Calculations on Rb6OSe2 (P-3m1) with MACE-MPA-0 (machine-learned potential) yield a unit cell volume of 308.6 Å³, a number of atoms in the cell of 9 and a volume per atom of 34.29 Å³.

Calculations on Zr8FeIr3 (C222) with DFT (r2SCAN) yield a unit-cell volume (Z = 2) of 482.2 Å³.

With DFT (r2SCAN), we obtain for BeNaAsO4 (I-4) a conventional cell volume of 168.6 Å³, a number of formula units Z of 2 and a volume per atom of 12.04 Å³.

With HSEsol, we obtain for Al7Ga8InCu15KTe32 (P1) a cell volume V (64 atoms) of 1749 Å³.

With DFT (PBEsol), we obtain for CaZnZr2O6 (P4/mmm) a unit-cell volume (10 atoms) of 136.5 Å³ and a volume per atom of 13.65 Å³.

Calculations on Y4CaSrS8 (R3m) with r2SCAN+rVV10 yield a conventional cell volume (hexagonal axes) of 1148 Å³ and a number of formula units Z of 3.

With DFT (r2SCAN), we obtain for Pb3CdHg (I4mm) a volume of the unit cell (10 atoms) of 279.8 Å³.

With r2SCAN+rVV10, we obtain for Y3C4Cl2 (C2/m) a unit cell volume of 319.9 Å³ and a number of formula units Z of 2.

Calculations on Pb2K4P2BrCl (Immm) with DFT (r2SCAN) (remark: doubtful: the k-mesh, or the interpolation on it, may be too coarse) yield a volume of the conventional unit cell of 688.7 Å³ and a number of formula units Z of 2.

With DFT (r2SCAN), we obtain for Na2Ag2GeSn (P-6m2) a unit cell volume (6 atoms) of 124.7 Å³.

With DFT (r2SCAN), we obtain for W2O5 (P2/m) a unit cell volume (14 atoms) of 180.7 Å³.

With DFT (PBE), we obtain for hcp Pt (P63/mmc) a volume of the conventional unit cell of 31.60 Å³ and a number of atoms in the cell of 2.

With DFT (LDA), we obtain for MnV (Pm-3m) a unit-cell volume of 22.19 Å³ and a number of formula units Z of 1.

Calculations on Ti2S3Te (P3m1) with r2SCAN+D3(BJ) yield a conventional cell volume of 126.0 Å³ and a number of atoms in the cell of 6.

Calculations on Nb3TaN4 (Cm) with MACE-MPA-0 (machine-learned potential) yield a unit cell volume of 175.6 Å³, a number of atoms in the cell of 16 and a volume per atom of 10.98 Å³.

With r2SCAN+rVV10, we obtain for CaLu2ZrTe6 (C2/m) a volume of the unit cell (40 atoms) of 1297 Å³.

Calculations on ZnCd2Te3 (Cmc21) with AM05 yield a unit-cell volume of 776.5 Å³ and a number of formula units Z of 4.

Calculations on half-Heusler TiNiSn (F-43m) with DFT (PBEsol) yield a cell volume (Z = 4) of 202.3 Å³ and a volume per atom of 16.86 Å³.

Calculations on Sn5Te (C2/m) with DFT (PBEsol) yield a volume of the conventional unit cell of 318.3 Å³, a number of formula units Z of 2 and a volume per atom of 26.52 Å³.

With DFT (PBEsol), we obtain for Zn6Pd2Pt (C2/m) a unit cell volume of 248.5 Å³ and a number of atoms in the cell of 18.

Calculations on Mg4GeTe3S2 (Cm) with DFT (r2SCAN) yield a unit cell volume (Z = 2) of 476.7 Å³.

With SevenNet-l3i5 (machine-learned potential), we obtain for NiSi2 (Fm-3m) a unit cell volume (12 atoms) of 160.6 Å³.

With HSE06+D3(BJ), we obtain for Hf3S2Se2Te2 (C2/m) a cell volume V (18 atoms) of 449.1 Å³.

Calculations on Al9CuAg2 (P-3m1) with hybrid DFT (HSE06) yield a unit cell volume (Z = 1) of 195.4 Å³ and a volume per atom of 16.29 Å³.

Calculations on AcSc14Te15 (P63/mcm) with r2SCAN+rVV10 yield a cell volume (Z = 2) of 1579 Å³.

With DFT (LDA), we obtain for Zr3SnSTe7 (P3m1) a unit cell volume of 332.7 Å³ and a number of formula units Z of 1.

Calculations on Ru3Tb2Si5 (Ibam) with DFT (r2SCAN) yield a volume of the conventional unit cell of 649.6 Å³, a number of formula units Z of 4 and a volume per atom of 16.24 Å³.

With DFT (r2SCAN), we obtain for InZnAgS3 (Cm) a conventional cell volume (Z = 2) of 273.7 Å³.

With rev-vdW-DF2, we obtain for FeB (I41/amd) a unit cell volume (Z = 8) of 126.9 Å³ and a volume per atom of 7.933 Å³.

With DFT (r2SCAN), we obtain for SrBaRbO6Br (R3m) a cell volume V (hexagonal axes) of 514.8 Å³, a number of atoms in the cell of 30 and a volume per atom of 17.16 Å³.

Calculations on Hf3ZrTe4SSe3 (Cm) with PBE+D3(BJ) yield a unit cell volume of 634.7 Å³, a number of formula units Z of 2 and a volume per atom of 26.45 Å³.

Calculations on AlCuSe2 (R3m) with MACE-MPA-0 (machine-learned potential) yield a unit-cell volume (hexagonal axes, Z = 3) of 268.6 Å³.